Computed values

We ran r²SCAN on TaNbO$_4$Cl$_2$ (space group Pm) and found that its CBM effective mass is 0.73 m_e.